Ba₃UVS₆ (space group R-3c), T/K = 600 by r2SCAN+rVV10 => median free path (heat carriers) 19 nm, median speed (heat carriers) 2.4 km/s, median lifetime (heat carriers) 6.8 ps
MgZnPdO₄ (space group Imma), T/K = 600 by r2SCAN meta-GGA => median free path (heat carriers) 70 nm, median speed (heat carriers) 3.5 km/s, median lifetime (heat carriers) 15 ps
MgInGaTe₄ (space group I-4), T/K = 300 by r2SCAN+rVV10 => median free path (heat carriers) 69 nm, median speed (heat carriers) 1.5 km/s, median lifetime (heat carriers) 40 ps
orthorhombic MnGeN₂, T/K = 600 by r2SCAN meta-GGA => median free path (heat carriers) 97 nm, median speed (heat carriers) 3.4 km/s, median lifetime (heat carriers) 27 ps
YAg₂ScO₄ (space group P-3m1), T/K = 600 by r2SCAN meta-GGA => median free path (heat carriers) 10 nm, median speed (heat carriers) 3.2 km/s, median lifetime (heat carriers) 3.4 ps
RbIn₃S₅ (space group P2/m), T/K = 300 by r2SCAN+rVV10 => median free path (heat carriers) 3.5 nm, median speed (heat carriers) 1.7 km/s, median lifetime (heat carriers) 2.6 ps
MgSnAsP (space group Cc), T/K = 300 by r2SCAN+rVV10 => median free path (heat carriers) 200 nm, median speed (heat carriers) 2.4 km/s, median lifetime (heat carriers) 80 ps
ScUS₃ (space group Cmcm), T/K = 300 by r2SCAN meta-GGA => median free path (heat carriers) 22 nm, median speed (heat carriers) 2.4 km/s, median lifetime (heat carriers) 12 ps
Fe₃B₇O₁₄ (space group Cc), T/K = 600 by r2SCAN+U => median free path (heat carriers) 43 nm, median speed (heat carriers) 4.6 km/s, median lifetime (heat carriers) 8.0 ps
NaP (space group P212121), at 300 K by r2SCAN meta-GGA => median free path (heat carriers) 5.9 nm, median speed (heat carriers) 2.1 km/s, median lifetime (heat carriers) 2.8 ps
Sc₂Te₃ (space group R-3), T/K = 600 by r2SCAN+rVV10 => median free path (heat carriers) 23 nm, median speed (heat carriers) 1.9 km/s, median lifetime (heat carriers) 12 ps
MnSO3 (space group R-3), at 300 K by r2SCAN+U => median free path (heat carriers) 21 nm, median speed (heat carriers) 3.0 km/s, median lifetime (heat carriers) 6.1 ps
maricite-type NaFePO₄, T/K = 300 by r2SCAN+U => median free path (heat carriers) 14 nm, median speed (heat carriers) 3.0 km/s, median lifetime (heat carriers) 3.8 ps
LaAuSn (space group F-43m), T/K = 300 by r2SCAN meta-GGA => median free path (heat carriers) 62 nm, median speed (heat carriers) 1.8 km/s, median lifetime (heat carriers) 21 ps
YbI₂ (space group P-3m1), T/K = 300 by r2SCAN+rVV10 => median free path (heat carriers) 26 nm, median speed (heat carriers) 1.2 km/s, median lifetime (heat carriers) 18 ps
RhSbS₃ (space group Pnma), T/K = 300 by r2SCAN meta-GGA => median free path (heat carriers) 23 nm, median speed (heat carriers) 2.2 km/s, median lifetime (heat carriers) 13 ps